Cd3TeS2 (space group Fdd2) by a calculation of effective masses (r²SCAN on HSE06's structure, without spin-orbit coupling) → holes' distance to the next band at their edge 0.08 eV